{"compound": "Rh2CrAl", "space_group": "P4/mmm, no. 123", "method": "r²SCAN", "energy above the ground-state hull [meV/atom]": 6, "cohesive energy Ec [eV/atom]": 5.15, "density of states at the Fermi level [per eV per atom]": 0.51, "band value of the electronic specific heat coefficient [mJ/(mol K²)]": 4.84, "mass density [g/cm³]": 8.72}
{"compound": "TaNb2", "space_group": "I4/mmm", "system": "(001) surface, 4.9 Å film", "method": "PBEsol+DMFT", "electronic heat capacity coefficient [mJ/(mol K²)]": 7.056}
{"compound": "Ti2MnPt9", "space_group": "P4/mmm, no. 123", "method": "r²SCAN", "energy above the ground-state hull [meV/atom]": 0.0, "cohesive energy Ec [eV/atom]": 6.12, "density of states at the Fermi level [per eV per atom]": 0.58, "band value of the electronic specific heat coefficient [mJ/(mol K²)]": 16.3, "mass density [g/cm³]": 17.55, "ΔHf (incl. SOC) [eV/atom]": -0.791}
{"compound": "La2TiPt4Ge3", "space_group": "P-4m2, no. 115", "method": "r²SCAN", "energy above the ground-state hull [meV/atom]": 58, "cohesive energy Ec [eV/atom]": 5.73, "density of states at the Fermi level [per eV per atom]": 0.64, "band value of the electronic specific heat coefficient [mJ/(mol K²)]": 15.0, "mass density [g/cm³]": 11.23, "ΔHf (incl. SOC) [eV/atom]": -1.032}
{"compound": "WRhZn", "space_group": "P4/nmm, no. 129", "method": "r²SCAN", "energy above the ground-state hull [meV/atom]": 99, "cohesive energy Ec [eV/atom]": 5.18, "density of states at the Fermi level [per eV per atom]": 0.30, "band value of the electronic specific heat coefficient [mJ/(mol K²)]": 2.10, "mass density [g/cm³]": 13.6, "ΔHf (incl. SOC) [eV/atom]": -0.214}
{"compound": "ScIn(BO3)2", "space_group": "R-3, no. 148", "method": "r²SCAN", "S_vib at 50 K [J/(mol K)]": 5, "S_vib at 100 K [J/(mol K)]": 28, "S_vib at 200 K [J/(mol K)]": 88, "S_vib at 298 K [J/(mol K)]": 143, "S_vib at 600 K [J/(mol K)]": 273, "S_vib at 1000 K [J/(mol K)]": 387}
{"compound": "Ba3RhAu", "space_group": "P21/m", "method": "r²SCAN", "energy above the ground-state hull [meV/atom]": 46, "cohesive energy Ec [eV/atom]": 3.40, "density of states at the Fermi level [per eV per atom]": 0.82, "band value of the electronic specific heat coefficient [mJ/(mol K²)]": 9.70, "mass density [g/cm³]": 6.43, "ΔHf (incl. SOC) [eV/atom]": -0.406}
{"compound": "Sn4AsTeSe2", "space_group": "P2/m, no. 10", "method": "r2SCAN+rVV10", "energy above the ground-state hull [meV/atom]": 68, "cohesive energy Ec [eV/atom]": 3.37, "density of states at the Fermi level [per eV per atom]": 0.33, "band value of the electronic specific heat coefficient [mJ/(mol K²)]": 6.24, "mass density [g/cm³]": 6.44, "ΔHf (incl. SOC) [eV/atom]": -0.256}
{"compound": "La2MgZn3Ge4", "space_group": "P-4m2, no. 115", "method": "r²SCAN", "energy above the ground-state hull [meV/atom]": 41, "cohesive energy Ec [eV/atom]": 3.48, "density of states at the Fermi level [per eV per atom]": 0.31, "band value of the electronic specific heat coefficient [mJ/(mol K²)]": 7.2, "mass density [g/cm³]": 6.37}
{"compound": "VPt", "space_group": "P4/mmm", "method": "r²SCAN", "heat capacity at constant volume (50 K) [J/(mol K)]": 12.6, "heat capacity at constant volume (100 K) [J/(mol K)]": 30.6, "heat capacity at constant volume (200 K) [J/(mol K)]": 43.4, "heat capacity at constant volume (298 K) [J/(mol K)]": 46.8, "heat capacity at constant volume (600 K) [J/(mol K)]": 49.0, "heat capacity at constant volume (1000 K) [J/(mol K)]": 49.6}
{"compound": "NdPd2Si2", "space_group": "I4/mmm, no. 139", "method": "r²SCAN", "energy above the ground-state hull [meV/atom]": 0.0, "density of states at the Fermi level [per eV per atom]": 0.42, "band value of the electronic specific heat coefficient [mJ/(mol K²)]": 5.00, "mass density [g/cm³]": 7.76}
{"compound": "K2PbO3", "space_group": "P63/mcm", "method": "r²SCAN", "S_vib at 50 K [J/(mol K)]": 13.8, "S_vib at 100 K [J/(mol K)]": 47.4, "S_vib at 200 K [J/(mol K)]": 111.0, "S_vib at 298 K [J/(mol K)]": 160.2, "S_vib at 600 K [J/(mol K)]": 256.8, "S_vib at 1000 K [J/(mol K)]": 331.8}
{"compound": "TiZrVTe6", "space_group": "Cm, no. 8", "system": "-0.8% biaxial strain in the (001) plane", "method": "PBEsol+DMFT", "electronic heat capacity coefficient [mJ/(mol K²)]": 50.652}
{"compound": "Ba2RhAg", "space_group": "R3m, no. 160", "method": "r2SCAN+rVV10", "energy above the ground-state hull [meV/atom]": 66, "cohesive energy Ec [eV/atom]": 3.51, "density of states at the Fermi level [per eV per atom]": 0.27, "band value of the electronic specific heat coefficient [mJ/(mol K²)]": 2.56, "mass density [g/cm³]": 5.30}
{"compound": "PdAl2", "space_group": "Fm-3m", "method": "GGA-PBEsol", "directionally averaged linear coefficient of thermal expansion (CTE) at 300 K [ppm/K]": 9.477, "thermodynamic Grüneisen parameter γth at 300 K": 1.525, "heat capacity Cp at 300 K [J/(mol K)]": 69.99, "absolute entropy at 298.15 K [J/(mol K)]": 86.07}
{"compound": "2-MnP4", "method": "r²SCAN", "S_vib at 50 K [J/(mol K)]": 1.5, "S_vib at 100 K [J/(mol K)]": 11.5, "S_vib at 200 K [J/(mol K)]": 48.5, "S_vib at 298 K [J/(mol K)]": 84.0, "S_vib at 600 K [J/(mol K)]": 160.5, "S_vib at 1000 K [J/(mol K)]": 222.0}